Q: What does DFT (PBEsol) give for GaBPSb (P3m1)?
A: The reciprocal of the direction-averaged inverse hole effective mass is 0.235 m_0, the GH is 65.49 GPa, the modulus of elasticity (Hill average) is 158.8 GPa, the C11 is 193.3 GPa and the C12 is 49.02 GPa.

Q: What does r2SCAN+rVV10 give for ThMn6Sn6 intermetallic (P6/mmm, No. 191)?
A: The mass density is 8.22 g/cm³, the energy above the lowest-energy combination of other phases is 10 meV atom⁻¹, the E_coh per atom is 3.89 eV atom⁻¹ and the N(EF) is 0.67 per eV per atom.

Q: What does AMSET (r2SCAN's bands fitted to HSE06's, with spin-orbit coupling) give for tetragonal potassium azide (I4/mcm, No. 140) (temperature: 300, bands: hse06, carriers: holes, doping: 19)?
A: The Seebeck coefficient calculated with AMSET at 300 K and a hole concentration of 10¹⁹ cm⁻³ is 396 μV K⁻¹, the peak thermoelectric power factor (PF) for holes calculated with AMSET at 300 K is 4.7 μW/(cm K²) and the dimensionless figure of merit at 300 K, optimized over hole concentration, for an assumed phonon thermal conductivity is 0.11.

Task: estimate the r2SCAN meta-GGA result for Gd6PdGa3 (Immm).
Answer: computed VBM–CBM gap 0.00 eV

Task: estimate the r2SCAN+rVV10 result for La6Sn3I2Cl4 (P-3m1).
Answer: mass density 5.19 g/cm³, energy above the lowest-energy combination of other phases 17 meV atom⁻¹ and E_coh per atom 4.71 eV atom⁻¹

Task: estimate the optB88-vdW result for GeO6PbSi (P2, No. 3) (lattice fixed to that of SnGeSiO6).
Answer: effective mass of electrons 0.66 m_0

Q: What does r2SCAN meta-GGA give for scandium monoselenide (Fm-3m, No. 225) (lattice fixed to that of ScS)?
A: The bulk modulus K is 155 GPa.

Q: What does r2SCAN, from the optical spectrum give for YPd2Sn (Fm-3m)?
A: The free-carrier plasma energy is 4.56 eV.